Computed values

[r2SCAN] Mn6Pd5Al7 (P-62m) (remark: the magnetic order is undecided): magnetic moment = 1.31 μB per atom